Within r²SCAN, CuCaTeF in P4/nmm, tetragonal is found to have a unit cell volume of 150.6 Å³, a number of atoms in the cell of 8 and a volume per atom of 18.82 Å³.
Within PBEsol, GaNiY2 in P4/mmm, tetragonal is found to have a unit cell volume of 81.19 Å³ and a number of formula units Z of 1.
Zn2Si2P2SbAs in C2, monoclinic was studied in PBEsol, where its unit cell volume equals 339.5 Å³ and its number of formula units Z equals 2.
PuTl2Br2Cl4 in C2/m, monoclinic was studied in r²SCAN+rVV10, where its unit cell volume (Z = 2) equals 551.3 Å³ and its volume per atom equals 30.63 Å³.
zircon (ZrSiO4) was studied in PBE, where its unit cell volume (Z = 4) equals 269.9 Å³.
Within HSE06, PbCs2F2Br4 in C2/m, monoclinic is found to have a unit cell volume of 652.3 Å³ and a number of formula units Z of 2.
Rb2NiF6 in Fm-3m was studied in LDA, where its unit cell volume equals 532.7 Å³ and its number of atoms in the cell equals 36.
Within r²SCAN+rVV10, Sn2AlAgEu2 in P3m1, trigonal is found to have a unit cell volume of 152.5 Å³ and a number of formula units Z of 1.